Calculated properties

formula  symmetry  theory  remark  result
Li7Se6U  R3, #146  DFT-r2SCAN  -  total spin moment 0.00 μB/formula unit
AgAlCd2O4  I-4, #82  DFT-r2SCAN  -  total spin moment 0.00 μB/formula unit
Al4FeZr  P4/mmm, #123  DFT-r2SCAN  the magnetic order is undecided  net moment per formula unit 2.49 μB
ZrSe2 (zirconium(IV) selenide)  Pnnm, #58  DFT-PBE  -  total magnetic moment 0.00 μB per formula unit
CaY2S3  P-3m1  DFT-r2SCAN  -  magnetic moment 0.00 μB/formula unit
HfTi2VSe8  P2/m  DFT-PBEsol  another spin order may be lower  total magnetic moment per formula unit 1.32 μB
As3Ta4  C2/m, #12  r²SCAN+rVV10  -  total magnetic moment per formula unit 0.00 μB
YBi2I3  P31m  r²SCAN+rVV10  -  total magnetic moment 0.00 μB per formula unit
BaIn2Sb2  P63/mmc, #194  DFT-r2SCAN  -  net magnetic moment 0.00 μB/formula unit
BaMgPb  P4/nmm, #129  r²SCAN+rVV10  -  net moment 0.00 μB/formula unit
Mg5N8Tc2  P1, #1  DFT-r2SCAN  -  magnetic moment per formula unit 0.00 μB
FeLiSe2  Pna21, #33  r²SCAN+rVV10  -  net magnetic moment 0.00 μB/formula unit
Au2MgS4Sn  P-4, #81  DFT-r2SCAN  -  total magnetic moment per formula unit 0.00 μB
Mg3Na5S10Ti2  C2/m, #12  DFT-PBEsol  -  magnetic moment per formula unit 0.00 μB
Dy2O2S  P-3m1  HISS  other calculations of this phase find no net moment  total magnetic moment 10.0 μB per formula unit
Al8CaCo4La3  Cmcm, #63  DFT-r2SCAN  -  total magnetic moment 0.00 μB per formula unit
VSe (vanadium(II) selenide)  Cmcm, #63  vdW-DF-cx  -  total magnetic moment 0.00 μB/formula unit
La14O45Ti12  P-3, #147  r²SCANh  -  total magnetic moment 0.00 μB per formula unit
CoF6Ru  R-3, #148  DFT-r2SCAN  -  magnetic moment 0.00 μB per formula unit
stannite-type Cu2GeHgTe4  -  r²SCAN+rVV10  -  total spin moment 0.00 μB per formula unit
B2MgO6Pb2  R-3m, #166  r²SCAN+rVV10  -  total magnetic moment 0.00 μB/formula unit
Al4Co5P2  P-3m1, #164  DFT-r2SCAN  the magnetic order is undecided  total magnetic moment per formula unit 0.00 μB
Co2FeNi3Pt6  C2/m, #12  DFT-r2SCAN  another spin order may be lower  magnetic moment per formula unit 12.71 μB
CuFeZn  I4mm, #107  DFT-r2SCAN  -  magnetic moment 2.7 μB/formula unit